Computed values

formula; space group; functional; remark; result
In6Si5; R-3c, no. 167; r²SCAN; -; "unit cell volume (hexagonal axes) 1579 Å³; number of atoms in the cell 66; volume per atom 23.93 Å³"
Fe2Zn5; P4/mbm, no. 127; r²SCAN; -; unit cell volume (14 atoms) 194.0 Å³
BaTe2; I4/mcm; r²SCAN; -; "unit cell volume 474.5 Å³; number of formula units Z 4"
Ta3WO6; R3; LDA; -; "unit cell volume (hexagonal axes, 30 atoms) 324.8 Å³; volume per atom 10.83 Å³"
ZrRhNiZn; F-43m, no. 216; HSE06; -; unit cell volume (16 atoms) 236.1 Å³
Pt2CuAl; Pmmm; LDA; -; "unit cell volume 53.12 Å³; number of atoms in the cell 4"
Rb3CrI5F; Pm; r2SCAN+rVV10; -; "unit cell volume 372.1 Å³; number of atoms in the cell 10; volume per atom 37.21 Å³"
Mo2N3; P-62m, no. 189; r²SCAN; -; unit cell volume (10 atoms) 110.4 Å³
CsNa2BSe3; Pmmn, no. 59; r2SCAN+rVV10; -; unit cell volume (Z = 2) 393.0 Å³
Ga2TeSe; P4/mmm, no. 123; PET-MAD-S 1.6 (machine-learned potential); -; "unit cell volume 92.47 Å³; number of formula units Z 1"
PtPd3; Cmmm; optPBE-vdW; -; unit cell volume (8 atoms) 124.3 Å³
BaSrF; P4/nmm, no. 129; r²SCAN; -; "unit cell volume 243.3 Å³; number of atoms in the cell 6"
BaSc6Se9; P-62m, no. 189; r²SCAN; -; "unit cell volume 427.5 Å³; number of formula units Z 1"
Sr2PdPtSn6; Amm2; r²SCAN; -; "unit cell volume 526.2 Å³; number of formula units Z 2"
TiFeCoSi; P4222, no. 93; GGA-PBEsol; -; "unit cell volume 182.2 Å³; number of atoms in the cell 16"
WMoS2Te2; P-6m2, no. 187; rev-vdW-DF2; -; "unit cell volume 128.9 Å³; number of atoms in the cell 6"
Ni6AsP; Amm2, no. 38; r²SCAN; -; "unit cell volume 177.1 Å³; number of formula units Z 2"
D019 Fe3Sn; P63/mmc, no. 194; r²SCAN; -; "unit cell volume 113.4 Å³; number of formula units Z 2; volume per atom 14.18 Å³"
Sr2Pd3Au3Ga2; C2/m; MACE-MPA-0 (machine-learned potential); -; unit cell volume (20 atoms) 431.8 Å³
Ir3Co2; I4/mmm; GGA-PBEsol; -; unit cell volume (Z = 2) 125.7 Å³
Ni3ZnC; Pm-3m, no. 221; r2SCAN-L; -; "unit cell volume (Z = 1) 53.11 Å³; volume per atom 10.62 Å³"
SnMoTe4; P2/m, no. 10; rev-vdW-DF2; -; "unit cell volume 172.5 Å³; number of formula units Z 1; volume per atom 28.75 Å³"
MgS2; Pbca, no. 61; r²SCAN; -; "unit cell volume 460.8 Å³; number of formula units Z 8"
NiCrSb2; P63/mmc, no. 194; MACE-MPA-0 (machine-learned potential); not the ground state; "unit cell volume 159.2 Å³; number of formula units Z 2; volume per atom 19.89 Å³"
K3LiCe3S8; R-3m, no. 166; r2SCAN+rVV10; -; "unit cell volume (hexagonal axes) 1233 Å³; number of formula units Z 3; volume per atom 27.40 Å³"
LaB6 (lanthanum hexaboride); Pm-3m, no. 221; GGA-PBE; -; unit cell volume (Z = 1) 71.61 Å³
Zr3Cu4Si6; I4/mmm, no. 139; r²SCAN; -; "unit cell volume 388.7 Å³; number of formula units Z 2"
Ag2CdSnSeS3; Cm, no. 8; r²SCAN; -; "unit cell volume 405.8 Å³; number of formula units Z 2"
Ac3Cu4Si4; Pmmn, no. 59; r²SCAN; -; "unit cell volume 461.6 Å³; number of atoms in the cell 22"
Sn2CGe; Pmm2; PBEsol+D3; -; "unit cell volume 83.06 Å³; number of atoms in the cell 4"
Mn3Co5Pd2; P3m1, no. 156; PET-OMat-S (machine-learned potential); -; unit cell volume (10 atoms) 117.2 Å³
TaWGeSi3; Amm2, no. 38; GGA-PBEsol; -; unit cell volume (Z = 2) 171.3 Å³